Q: What does DFT (PBEsol) give for LaNiRhSn2 in P4/nmm?
A: The calculated band gap Eg is 0.00 eV.

Q: What does hybrid DFT (HSE06) give for CsGdNiO3 in Cmcm?
A: The calculated band gap Eg is 3.47 eV.

Q: What does vdW-DF-C09 give for Sn2TeSe6 in C2/m?
A: The calculated band gap Eg is 0.00 eV.

Task: estimate the HSEsol result for CdCl2-type NiI2.
Answer: calculated band gap Eg 2.19 eV
As measured, NiI2 (R-3m) has a band gap of 1.7 eV (charge-transfer gap).